Calculated properties

Formula; Case; Method; max. long-lived d moment (PM state) [Bohr magnetons]; Largest instantaneous d-shell magnetic moment [Bohr magnetons]
Heusler GaCo₂Fe; uniaxially strained by +1.5% along [111]; PBEsol+DMFT; 2.609; 2.808